Crystal; Space group; Method; Elastic modulus c44 [GPa]; Elastic modulus c55 [GPa]; Elastic modulus c66 [GPa]; Elastic modulus c15 [GPa]; Elastic modulus c25 [GPa]; Elastic modulus c35 [GPa]
Ag2Al2Te3Se; C2; r²SCAN+rVV10; 22.3; 14.6; 24.1; -7.7; 1.4; 4.7